Computed values

## cubic InTa3C (space group Pm-3m)
DFT-PBEsol results
ν (Hill average): 0.480
longitudinal wave speed cL in a polycrystal: 4.021 km/s
polycrystalline shear wave velocity: 0.783 km/s
Debye temperature from elastic constants: 105.8 K